First-principles data

According to LDA, orthorhombic intermetallic MnFe2CoNi8 (space group Pmm2, No. 25) (remark: another spin order may be lower) has a net moment m per formula unit of 15.48 Bohr magnetons.